DFT results

Mg(OH)2/BiClTe van der Waals heterostructure by HSE06 with r2SCAN's spin-orbit shift => theoretical energy gap of Mg(OH)2 4.69 eV